{"formula": "Ga3Rh4Y2BC2", "sg": "Amm2, orthorhombic", "xc": "DFT (PBEsol)", "unit cell volume [Å³]": 373.9, "number of atoms in the cell": 24, "volume per atom [Å³]": 15.58}
{"formula": "dimolybdenum nitride", "sg": "P-31m, trigonal", "xc": "r2SCAN meta-GGA", "unit cell volume [Å³]": 109.7, "number of atoms in the cell": 9}
{"formula": "AuLaAs", "sg": "P3m1, trigonal", "xc": "DFT (PBEsol)", "cell volume V [Å³]": 69.20, "number of atoms in the cell": 3, "volume per atom [Å³]": 23.07}
{"formula": "Pb2HgTeO6", "sg": "Fm-3m, cubic", "xc": "MACE-MPA-0 (machine-learned potential)", "cell volume V [Å³]": 603.5, "number of atoms in the cell": 40}
{"formula": "AlTaTiC", "sg": "P6_3mc, hexagonal", "xc": "r2SCAN meta-GGA", "volume of the unit cell [Å³]": 112.1, "number of atoms in the cell": 8}
{"formula": "α-quartz silica", "xc": "DFT (PBEsol)", "unit cell volume (Z = 3) [Å³]": 116.1}
{"formula": "K2SCl4IBr", "sg": "I4, tetragonal", "xc": "r²SCAN-L", "unit cell volume (18 atoms) [Å³]": 515.2, "volume per atom [Å³]": 28.62}
{"formula": "SnSi11", "sg": "Cm, monoclinic", "xc": "r2SCAN meta-GGA", "volume of the unit cell [Å³]": 550.8, "number of formula units Z": 2}
{"formula": "PdPt2Fe9", "sg": "P4/mmm, tetragonal", "xc": "DFT (PBE)", "volume of the conventional unit cell [Å³]": 156.1, "number of atoms in the cell": 12}
{"formula": "GaCd2Pd", "sg": "Fmmm, orthorhombic", "xc": "PET-OMat-S (machine-learned potential)", "unit-cell volume (Z = 8) [Å³]": 601.5, "volume per atom [Å³]": 18.80}
{"formula": "cubic cesium lead chloride", "xc": "DFT (PBEsol)", "volume of the conventional unit cell [Å³]": 177.5, "number of formula units Z": 1}
{"formula": "α-quartz germania", "xc": "DFT (PBEsol)", "unit cell volume (Z = 3) [Å³]": 122.7}
{"formula": "Sn4Au4Ba", "sg": "C2/m, monoclinic", "xc": "r2SCAN meta-GGA", "cell volume V (Z = 2) [Å³]": 473.0, "volume per atom [Å³]": 26.28}
{"formula": "Pd7Li", "sg": "Fm-3m, cubic", "xc": "r2SCAN meta-GGA", "unit cell volume [Å³]": 466.6, "number of formula units Z": 4}
{"formula": "Sc16CrAl47", "sg": "I4/mmm", "xc": "r2SCAN meta-GGA", "unit-cell volume (Z = 2) [Å³]": 2188}
{"formula": "Ga4La", "sg": "I4/mmm, tetragonal", "xc": "r2SCAN meta-GGA", "cell volume V [Å³]": 204.3, "number of atoms in the cell": 10}